Computed values

When MgPb2S6Zn3 in Pm is calculated with PBE0-1/3, the calculated smallest direct gap is 3.591 eV.
When Au2Cu2S4Ti in I-42m is calculated with HISS, the calculated smallest direct gap is 2.697 eV.
When InLuSr2Te4 in P2/m (keeping the Sr2LaInTe4 lattice) is calculated with r²SCAN, the calculated smallest direct gap is 0.900 eV.
When Cl4Sr in P-1 is calculated with DD-PBE0, the calculated smallest direct gap is 5.303 eV.